DFT-r2SCAN gives Mg2AlSbO6 (R3) an energy separation ΔE to the next valence band of 0.01 eV. r2SCAN+rVV10 predicts that La3YTe6 (P21/c) has an energy separation ΔE to the next valence band of 0.11 eV. DFT-r2SCAN predicts that SrZn2As2 (I4/mmm) has an energy separation ΔE to the next valence band of 0.30 eV. r2SCAN+rVV10 gives Na5BiSe4 (Immm) an energy separation ΔE to the next valence band of 0.28 eV. DFT-r2SCAN predicts that K2OsCdH6 (P-3m1) has an energy separation ΔE to the next valence band of 0.00 eV. DFT-r2SCAN gives Tl2TiW3O12 (R-3m) an energy separation ΔE to the next valence band of 0.00 eV. r2SCAN+rVV10 gives C6H14N8O2 (C2/c) an energy separation ΔE to the next valence band of 0.00 eV. DFT-r2SCAN predicts that NaY(BH4)4 (C222_1) has an energy separation ΔE to the next valence band of 0.00 eV. DFT-r2SCAN gives NaAgGa2S4 (I-4) an energy separation ΔE to the next valence band of 0.32 eV. r2SCAN+rVV10 gives Rb2Ba3Cu2Sb2S10 (C2/m) an energy separation ΔE to the next valence band of 0.15 eV. DFT-r2SCAN gives YVIr2Sb2 (Pmn21) an energy separation ΔE to the next valence band of 0.00 eV. r2SCAN+rVV10 gives SrCaPI (R3m) an energy separation ΔE to the next valence band of 0.00 eV. r2SCAN+rVV10 gives CsCu3TiSe4 (P21/m) an energy separation ΔE to the next valence band of 0.01 eV. DFT-r2SCAN predicts that CaTe2O5 (P21/c) has an energy separation ΔE to the next valence band of 0.00 eV. r2SCAN+rVV10 predicts that PbSnCl6 (R-3) has an energy separation ΔE to the next valence band of 0.30 eV. r2SCAN+rVV10 gives Cs2LaTa6O3Br15 (P-31c) an energy separation ΔE to the next valence band of 0.00 eV.